Calculated properties

## silicon clathrate VIII
DFT (r2SCAN) results
number of 3p electrons per silicon atom in filled states: 2.8
normalized first moment of the occupied Si 3p projected density of states about the VBM: -2.93 eV